K2CdPbO4 (space group P2/m, #10)
functional: HISS+SOC
theoretical energy gap: 3.2 eV